{"compound": "Ag2Ni3Zn", "space_group": "P4/mmm", "method": "GGA-PBEsol", "volume of the conventional unit cell [Å³]": 76.69, "number of atoms in the cell": 6}
{"compound": "alpha-TiO", "space_group": "C2/m", "method": "r²SCAN", "volume of the conventional unit cell (20 atoms) [Å³]": 214.0, "volume per atom [Å³]": 10.70}
{"compound": "Ge3Si", "space_group": "P21/m", "method": "LDA", "volume of the conventional unit cell (8 atoms) [Å³]": 169.4}
{"compound": "Ti2Ru2In", "space_group": "P4/mbm", "method": "GGA-PBEsol", "volume of the conventional unit cell [Å³]": 159.4, "number of atoms in the cell": 10, "volume per atom [Å³]": 15.94}
{"compound": "Ag2ZnPtS4", "space_group": "P1", "method": "r2SCAN+rVV10", "volume of the conventional unit cell (80 atoms) [Å³]": 1490}
{"compound": "Mg4ScAg", "space_group": "P4/mmm", "method": "r²SCAN", "volume of the conventional unit cell [Å³]": 127.4, "number of formula units Z": 1}
{"compound": "Pb2CdSSe2", "space_group": "I4mm", "method": "PET-OMat-S (machine-learned potential)", "volume of the conventional unit cell (Z = 2) [Å³]": 325.0, "volume per atom [Å³]": 27.08}
{"compound": "PrIr4Ga", "space_group": "P6/mmm", "method": "r²SCAN", "volume of the conventional unit cell [Å³]": 210.8, "number of formula units Z": 2, "volume per atom [Å³]": 17.57}
{"compound": "NbRuAu", "space_group": "Cmcm", "method": "r²SCAN", "volume of the conventional unit cell (Z = 4) [Å³]": 195.8}
{"compound": "Y2FeMoO6", "space_group": "P21/c", "method": "r2SCAN+U", "volume of the conventional unit cell [Å³]": 236.6, "number of formula units Z": 2, "volume per atom [Å³]": 11.83}
{"compound": "Cs2RbAmF6", "space_group": "R-3m", "method": "r²SCAN", "volume of the conventional unit cell (hexagonal axes) [Å³]": 731.7, "number of formula units Z": 3}
{"compound": "chalcopyrite MgSiN2", "method": "SevenNet-0 (machine-learned potential)", "volume of the conventional unit cell (16 atoms) [Å³]": 172.9}
{"compound": "CsRbAg6Te2S2", "space_group": "Cm", "method": "MACE-MPA-0 (machine-learned potential)", "volume of the conventional unit cell [Å³]": 854.1, "number of formula units Z": 2, "volume per atom [Å³]": 35.59}
{"compound": "LuScNb2Si2", "space_group": "P2_1/m", "method": "GGA-PBEsol", "volume of the conventional unit cell [Å³]": 222.9, "number of atoms in the cell": 12}
{"compound": "Zr19TiSnSb12N3", "space_group": "P312", "method": "r²SCAN", "volume of the conventional unit cell [Å³]": 738.7, "number of atoms in the cell": 36}
{"compound": "Rb2TlAsO4", "space_group": "Imm2", "method": "LDA", "volume of the conventional unit cell [Å³]": 302.8, "number of atoms in the cell": 16}
{"compound": "Hf2N2S", "space_group": "P-3m1", "method": "GGA-PBEsol", "volume of the conventional unit cell (5 atoms) [Å³]": 70.11, "volume per atom [Å³]": 14.02}
{"compound": "rock-salt CsBr", "space_group": "Fm-3m", "method": "PBEsol+D3(BJ)", "volume of the conventional unit cell (Z = 4) [Å³]": 348.8}
{"compound": "TlAgLu2Se4", "space_group": "R-3m", "method": "r2SCAN+rVV10", "volume of the conventional unit cell (hexagonal axes) [Å³]": 607.2, "number of formula units Z": 3, "volume per atom [Å³]": 25.30}
{"compound": "CoPd2", "space_group": "Cmcm", "method": "r²SCAN", "volume of the conventional unit cell [Å³]": 167.4, "number of atoms in the cell": 12}
{"compound": "AuGaC2O6", "space_group": "R-3", "method": "PET-OMat-S (machine-learned potential)", "volume of the conventional unit cell (hexagonal axes) [Å³]": 340.8, "number of formula units Z": 3}
{"compound": "Nb3VB4", "space_group": "Pc", "method": "HSE", "volume of the conventional unit cell [Å³]": 171.3, "number of atoms in the cell": 16}
{"compound": "TiAuAl", "space_group": "P-6m2", "method": "LDA", "volume of the conventional unit cell [Å³]": 47.65, "number of formula units Z": 1, "volume per atom [Å³]": 15.88}
{"compound": "γ′-Fe4N", "space_group": "Pm-3m", "method": "BEEF-vdW", "volume of the conventional unit cell (Z = 1) [Å³]": 55.55}